Simulation summary

* Ni6AlSb (space group Pmm2): MACE-MPA-0 (machine-learned potential) volume of the conventional unit cell (Z = 1) 96.73 Å³
* SrNi2Ge2 (space group I4/mmm): DFT-LDA volume of the conventional unit cell 166.7 Å³, number of atoms in the cell 10